First-principles data

* orthorhombic Ti₂NbPd [Cmmm]: r2SCAN+rVV10 cell volume (Z = 2) 129.9 Å³
* Zn2BNbAs4 [I-4]: PET-MAD-S 1.6 (machine-learned potential) volume of the conventional unit cell 331.3 Å³, number of formula units Z 2, volume per atom 20.70 Å³
* barytocalcite barium calcium carbonate: r2SCAN unit cell volume 266.8 Å³, number of atoms in the cell 20
* cubic Y₆Ga₂O [Fm-3m]: PBEsol volume of the conventional unit cell 823.3 Å³, number of atoms in the cell 36, volume per atom 22.87 Å³
* monoclinic Y₆Bi₅Te [C2/m]: PBEsol volume of the conventional unit cell (24 atoms) 719.7 Å³
* sodium chloride: PBEsol unit cell volume 176.6 Å³, number of atoms in the cell 8, volume per atom 22.07 Å³
* orthorhombic TaCoB₂ [Pnma]: r2SCAN cell volume 150.2 Å³, number of atoms in the cell 16
* orthorhombic Pb₆O₄(BO₃)(NO₃) [Pmmn]: r2SCAN+rVV10 unit cell volume (36 atoms) 604.4 Å³
* tetragonal Cu₃NS₄ [I-42m]: BEEF-vdW cell volume 263.2 Å³, number of atoms in the cell 16, volume per atom 16.45 Å³
* rhombohedral barium manganate(V) [R-3m]: r2SCAN+rVV10 unit cell volume (hexagonal axes, 39 atoms) 596.3 Å³, volume per atom 15.29 Å³
* rhombohedral NaYSeTe [R3m]: mBEEF unit cell volume (hexagonal axes) 343.4 Å³, number of atoms in the cell 12
* hexagonal BaLiSi [P6₃/mmc]: MACE-MPA-0 (machine-learned potential) conventional cell volume 177.9 Å³, number of formula units Z 2
* C49 hafnium disilicide [Cmcm]: r2SCAN conventional cell volume (Z = 4) 194.2 Å³
* monoclinic AgPd₃Au₂Sn₈ [Pm]: PBEsol conventional cell volume 308.2 Å³, number of formula units Z 1
* monoclinic Ca₄Mg₂Co₃Rh [C2]: r2SCAN unit cell volume 427.0 Å³, number of formula units Z 2, volume per atom 21.35 Å³
* orthorhombic Cd₂Zn₂SeTe₃ [Pmm2]: PBE conventional cell volume (8 atoms) 249.1 Å³
* tetragonal ordered ZnTe₀.₈₇₅Se₀.₁₂₅ [P-42m]: r2SCAN+rVV10 cell volume V 438.7 Å³, number of atoms in the cell 16
* Pb3SrTa2O9 [P63/m]: r2SCAN+rVV10 unit cell volume (Z = 2) 472.7 Å³
* cubic YScRu₂ [Fm-3m]: r2SCAN cell volume V 285.4 Å³, number of formula units Z 4
* tetragonal BaAl₂GaSi [I4mm]: r2SCAN cell volume (10 atoms) 219.4 Å³
* triclinic Li₅Fe₃Sn₂O₁₀ [P-1]: r2SCAN+U cell volume V 196.2 Å³, number of formula units Z 1
* triclinic Zn₄Al₃GaAs₄O₄ [P1]: r2SCAN unit-cell volume 263.4 Å³, number of formula units Z 1
* MgZnGa4O8 [F-43m]: SevenNet-0 (machine-learned potential) cell volume 605.0 Å³, number of atoms in the cell 56
* orthorhombic KAlCrO₄ [Imm2]: PBE+U volume of the unit cell (Z = 4) 474.9 Å³
* monoclinic AgTa₄S₈ [Pm]: r2SCAN+rVV10 volume of the unit cell 254.3 Å³, number of formula units Z 1, volume per atom 19.56 Å³
* KHfCl14 [P1]: r2SCAN+rVV10 volume of the conventional unit cell (Z = 1) 473.6 Å³
* orthorhombic FeCoB [Ima2]: PET-OMat-S (machine-learned potential) cell volume 106.5 Å³, number of atoms in the cell 12
* rhombohedral Ho₂SiAt₂ [R-3m]: r2SCAN+rVV10 conventional cell volume (hexagonal axes, Z = 3) 495.0 Å³, volume per atom 33.00 Å³
* monoclinic RbNiO₂ [C2/m]: r2SCAN+rVV10 conventional cell volume (16 atoms) 300.5 Å³
* monoclinic Ba₄Pt₂Au₅ [P2/m]: r2SCAN unit cell volume 316.6 Å³, number of atoms in the cell 11, volume per atom 28.78 Å³
* trigonal Cr₂NiO₃ [P-3m1]: PET-OMat-S (machine-learned potential) conventional cell volume 62.56 Å³, number of atoms in the cell 6
* tetragonal potassium tetrathiophosphate [I-42m]: PET-MAD-S 1.6+D3(BJ) (machine-learned potential) volume of the conventional unit cell 525.3 Å³, number of atoms in the cell 16